Simulation summary

We ran DFT (r2SCAN) on Ag2Mg2TeO6 (C2/m) and found that its theoretical minimum vertical gap between the valence and conduction bands is 1.79 eV and its theoretical band gap in the presence of spin-orbit coupling is 1.61 eV.

We ran hybrid DFT (HSE06) on monoclinic MgMnF₄ (P2₁/c) and found that its largest magnitude of the magnetisation integrated over one Mn-centred atomic sphere is 4.25 μ_B.